Simulation summary

Cu3Au-type ScPt$_3$ by r²SCAN → magnetic moment 0.00 μB per formula unit
orthorhombic Mg$_3$VN$_2$Se$_2$ [#63] by r2SCAN+rVV10 (remark: the magnetic order is undecided) → total magnetic moment per formula unit 0.00 μB